DFT results

We ran DFT-PBEsol on Ag3Hg2Zr3 (Pmm2, No. 25) and found that its volume of the conventional unit cell is 155.7 Å³ and its number of atoms in the cell is 8.
We ran DFT-PBEsol on CaCeO6U (P3m1, No. 156) and found that its volume of the conventional unit cell (9 atoms) is 116.3 Å³ and its volume per atom is 12.92 Å³.
We ran DFT-PBEsol on Be2CaLaSi2 (P-3m1, No. 164) and found that its volume of the conventional unit cell is 114.7 Å³ and its number of formula units Z is 1.
We ran HISS+SOC on BaCa4Bi2O2 (Pmm2) and found that its volume of the conventional unit cell is 236.7 Å³ and its number of atoms in the cell is 9.
We ran DFT-r2SCAN on K2O2 (Cmce, No. 64) and found that its volume of the conventional unit cell (16 atoms) is 300.5 Å³ and its volume per atom is 18.78 Å³.
When As4Ga3In (R3m, No. 160) is calculated with DFT-r2SCAN, the volume of the conventional unit cell (hexagonal axes) is 579.8 Å³ and the number of formula units Z is 3.
We ran mBEEF on NbO3Rb (R3m, No. 160) and found that its volume of the conventional unit cell (hexagonal axes, 15 atoms) is 214.7 Å³ and its volume per atom is 14.31 Å³.
We ran DFT-r2SCAN on AlCo3Mn5Nb3 (P3m1, No. 156) and found that its volume of the conventional unit cell (12 atoms) is 159.0 Å³.
When LiNaO4Se (I-4, No. 82) is calculated with DFT-PBEsol, the volume of the conventional unit cell is 210.0 Å³ and the number of atoms in the cell is 14.
We ran DFT-PBE on D019 SnV3 and found that its volume of the conventional unit cell (Z = 2) is 125.0 Å³.
We ran DFT-HSE06 on Cu3Ga2Ni3 (Pmmm, No. 47) and found that its volume of the conventional unit cell is 93.81 Å³, its number of formula units Z is 1 and its volume per atom is 11.73 Å³.
When AsCdScSe (R3m, No. 160) is calculated with mBEEF, the volume of the conventional unit cell (hexagonal axes, Z = 3) is 349.5 Å³ and the volume per atom is 29.12 Å³.
We ran PBE+SOC on cubic Ag2O and found that its volume of the conventional unit cell (6 atoms) is 112.2 Å³ and its volume per atom is 18.70 Å³.
We ran r2SCAN+rVV10 on Tl2Se3(PF6)2 (P-1) and found that its volume of the conventional unit cell is 669.6 Å³ and its number of atoms in the cell is 38.
When Ag5Sc6Sn (Immm, No. 71) is calculated with DFT-r2SCAN, the volume of the conventional unit cell (Z = 2) is 489.4 Å³ and the volume per atom is 20.39 Å³.
When GaNi2Ta (P4/mmm, No. 123) is calculated with DFT (LDA), the volume of the conventional unit cell (Z = 1) is 49.85 Å³.
We ran r2SCAN+rVV10 on Ba3S4I2 (C2/m) and found that its volume of the conventional unit cell is 642.6 Å³ and its number of formula units Z is 2.
When Hf2O7SSi2 (Cm, No. 8) is calculated with DFT-r2SCAN, the volume of the conventional unit cell is 289.3 Å³, the number of atoms in the cell is 24 and the volume per atom is 12.05 Å³.
When AsB2Sb (P-4m2, No. 115) is calculated with PBE+D3(BJ), the volume of the conventional unit cell (Z = 1) is 62.98 Å³.
We ran r2SCAN+D3(BJ) on S6SnTaV (Cm, No. 8) and found that its volume of the conventional unit cell is 371.5 Å³ and its number of atoms in the cell is 18.
We ran r2SCAN+rVV10 on B3BaCK2N2 (C2, No. 5) and found that its volume of the conventional unit cell (Z = 2) is 452.9 Å³.
We ran DFT-r2SCAN on TiMo2In (P4/nmm) and found that its volume of the conventional unit cell is 1281 Å³, its number of formula units Z is 18 and its volume per atom is 17.79 Å³.
We ran DFT-r2SCAN on F6Ga3LiO2 (P-3m1, No. 164) and found that its volume of the conventional unit cell is 131.6 Å³ and its number of formula units Z is 1.
When Cr2Hf2N7Ti3 (R3m, No. 160) is calculated with PET-OMat-S (machine-learned potential), the volume of the conventional unit cell (hexagonal axes, Z = 3) is 417.8 Å³.
When B4ScV (P6/mmm, No. 191) is calculated with PET-OMAD-S (machine-learned potential), the volume of the conventional unit cell (6 atoms) is 51.77 Å³ and the volume per atom is 8.628 Å³.
We ran r2SCAN+rVV10 on GeNa2S4Zn (I-4, No. 82) and found that its volume of the conventional unit cell is 355.5 Å³, its number of formula units Z is 2 and its volume per atom is 22.22 Å³.
We ran DFT-r2SCAN on In7Te (Fm-3m, No. 225) and found that its volume of the conventional unit cell (32 atoms) is 894.7 Å³.
We ran DFT-r2SCAN on Sc3Ga5BAl3N12 (P31m) and found that its volume of the conventional unit cell is 271.9 Å³ and its number of atoms in the cell is 24.
We ran DFT-HSE06 on PtAgCu2Al6 (Cm) and found that its volume of the conventional unit cell (Z = 2) is 317.8 Å³.
When CdNi2O4 (Fd-3m, No. 227) is calculated with DFT-PBEsol, the volume of the conventional unit cell is 603.4 Å³ and the number of atoms in the cell is 56.
When Mo4O15Y2 (P21/c, No. 14) is calculated with DFT-PBEsol, the volume of the conventional unit cell is 664.0 Å³ and the number of formula units Z is 2.
When Al2HgS4 (Fd-3m, No. 227) is calculated with DFT-r2SCAN, the volume of the conventional unit cell is 1096 Å³ and the number of formula units Z is 8.